[DFT (r2SCAN)] K2BC3N3 (Fdd2, orthorhombic): volume of the unit cell (Z = 8) = 1279 Å³
[optPBE-vdW] VZrPt2S8 (P3m1, trigonal): unit-cell volume = 245.8 Å³, number of atoms in the cell = 12
[r²SCAN-L] BeI2 (I41/acd, tetragonal): unit cell volume (96 atoms) = 3385 Å³
[DFT (r2SCAN)] Os2TiGe (Fm-3m, cubic): unit-cell volume (Z = 4) = 225.3 Å³, volume per atom = 14.08 Å³
[DFT-PBEsol] BiPO4 (Cmcm, orthorhombic): cell volume V = 319.2 Å³, number of atoms in the cell = 24, volume per atom = 13.30 Å³
[HSE06+D3] InI (Cmcm, orthorhombic): cell volume V (8 atoms) = 276.0 Å³
[PET-MAD-S 1.6 (machine-learned potential)] In2Ga3As4Sb (R3m, rhombohedral): unit-cell volume (hexagonal axes) = 789.3 Å³, number of formula units Z = 3
[PET-MAD-S 1.6 (machine-learned potential)] CdO (P3m1, trigonal): conventional cell volume (Z = 5) = 162.4 Å³, volume per atom = 16.24 Å³
[DFT (r2SCAN)] TiNb (Cmmm, orthorhombic): unit cell volume (4 atoms) = 70.96 Å³
[DFT-PBE] Fe2GeO (Cmmm, orthorhombic): unit-cell volume (Z = 2) = 100.3 Å³, volume per atom = 12.54 Å³
[vdW-DF] InGa5P6 (P3m1, trigonal): volume of the unit cell (Z = 1) = 278.0 Å³
[r²SCAN+SOC] Ir3In2Al (P4/mmm, tetragonal): conventional cell volume (Z = 1) = 93.99 Å³
[r²SCAN+rVV10] BaGeP (Pmma): cell volume = 168.8 Å³, number of atoms in the cell = 6
[DFT (r2SCAN)] simple cubic Sb: cell volume V = 29.34 Å³, number of atoms in the cell = 1, volume per atom = 29.34 Å³
[DFT-PBEsol] Cs4NaLiGa2Cl12 (R3m, rhombohedral): volume of the conventional unit cell (hexagonal axes) = 1606 Å³, number of formula units Z = 3
[PBE+D3(BJ)] Zn2SSe (R3m, rhombohedral): unit cell volume (hexagonal axes) = 251.3 Å³, number of formula units Z = 3
[PW91] Ta2VN3 (P-6, hexagonal): unit cell volume = 65.30 Å³, number of formula units Z = 1
[hybrid DFT (HSE06)] CsNaSiF6 (F-43m, cubic): conventional cell volume = 601.9 Å³, number of atoms in the cell = 36, volume per atom = 16.72 Å³
[SevenNet-0 (machine-learned potential)] La2NiZnSb4 (P-4m2, tetragonal): cell volume V (Z = 1) = 202.4 Å³, volume per atom = 25.29 Å³
[B3LYP] Hg2SO4 (P2/c): cell volume = 259.0 Å³, number of atoms in the cell = 14
[DFT (r2SCAN)] Hf2CoIn (Fm-3m, cubic): cell volume = 301.1 Å³, number of formula units Z = 4
[SevenNet-l3i5 (machine-learned potential)] Na4Cu2I5Cl (C2/m, monoclinic): volume of the unit cell (24 atoms) = 710.2 Å³
[DFT (LDA)] MgHgSe2 (P-6m2, hexagonal): cell volume V = 102.2 Å³, number of formula units Z = 1
[DFT-PBEsol] WCr (Pm-3m, cubic): conventional cell volume = 26.86 Å³, number of atoms in the cell = 2
[PET-OMAD-S+D3(BJ) (machine-learned potential)] Ge5SiN8 (I-4): volume of the unit cell = 303.2 Å³, number of formula units Z = 2
[AM05] monoclinic HfO2 (P21/c): cell volume V (Z = 4) = 136.7 Å³, volume per atom = 11.39 Å³
[r²SCAN+rVV10] C3H6MoN2O6 (P21/m, monoclinic): unit cell volume (36 atoms) = 372.4 Å³, volume per atom = 10.35 Å³
[DFT-PBEsol] Na2Zn2CSe (P4mm, tetragonal): volume of the conventional unit cell (Z = 1) = 104.9 Å³
[DFT (r2SCAN)] LiRh2Sn (Fm-3m, cubic): unit cell volume = 231.9 Å³, number of atoms in the cell = 16, volume per atom = 14.49 Å³
[DFT (r2SCAN)] antifluorite Rh2P: unit-cell volume = 167.0 Å³, number of atoms in the cell = 12
[HSEsol] TiMoCo5Pt (Pmm2, orthorhombic): unit cell volume = 91.05 Å³, number of formula units Z = 1, volume per atom = 11.38 Å³
[PET-OMat-S (machine-learned potential)] PtGe (P63/mmc, hexagonal): volume of the conventional unit cell (4 atoms) = 70.73 Å³